Calculated properties

CsRbHg2SbP [P-3m1] was studied in DFT (r2SCAN), where its unit cell volume (12 atoms) equals 425.5 Å³.
CdI2-type hafnium disulfide was studied in rev-vdW-DF2, where its unit cell volume (Z = 1) equals 65.84 Å³ and its volume per atom equals 21.95 Å³.
LiSr2Ge6 [Amm2] was studied in DFT (r2SCAN), where its unit cell volume equals 404.1 Å³ and its number of atoms in the cell equals 18.
Within DFT (r2SCAN), NiAl8Si7O28 [P1] is found to have a unit cell volume (44 atoms) of 469.9 Å³.
Ca5Pb2VBr16 [Cm] was studied in HSEsol, where its unit cell volume (Z = 2) equals 1625 Å³ and its volume per atom equals 33.86 Å³.
Mn4Fe6Hg3 [P-4m2] was studied in DFT (r2SCAN), where its unit cell volume (13 atoms) equals 197.3 Å³.
NiAgIn4 [I422] was studied in SevenNet-0 (machine-learned potential), where its unit cell volume equals 254.5 Å³ and its number of formula units Z equals 2.
TiCrAlC [P-3m1] was studied in DFT (PBE), where its unit cell volume (Z = 2) equals 99.72 Å³ and its volume per atom equals 12.46 Å³.
Ti8Si2C3N [Cm] was studied in HSEsol, where its unit cell volume (28 atoms) equals 338.8 Å³.
Li3Cu3Al2 [R3m] was studied in DFT (r2SCAN), where its unit cell volume (hexagonal axes) equals 310.8 Å³ and its number of atoms in the cell equals 24.
Within DFT (PBEsol), ZrCrB [P4/nmm] is found to have a unit cell volume (Z = 2) of 75.34 Å³ and a volume per atom of 12.56 Å³.
CdMg2S3 [P3m1] was studied in DFT (PBEsol), where its unit cell volume (Z = 1) equals 139.6 Å³.
B6PAs3Sb2 [P3m1] was studied in DFT-LDA, where its unit cell volume equals 175.4 Å³, its number of formula units Z equals 1 and its volume per atom equals 14.61 Å³.
alpha′-gallium(III) sulfide [Cc] was studied in vdW-DF2, where its unit cell volume equals 480.6 Å³ and its number of formula units Z equals 4.
Within DFT (r2SCAN), LaOs2Al2 [I4/mmm] is found to have a unit cell volume (10 atoms) of 192.6 Å³ and a volume per atom of 19.26 Å³.
Within BEEF-vdW, HfTi2Al2N5 [R-3m] is found to have a unit cell volume (hexagonal axes, 30 atoms) of 289.6 Å³.